Mg2ScZn3 (P-3m1); r²SCAN; absorption of a small sphere in water (400 to 700 nm) 15 μm²/μm³; absorption of a small sphere in water (700 to 1350 nm) 3.9 μm²/μm³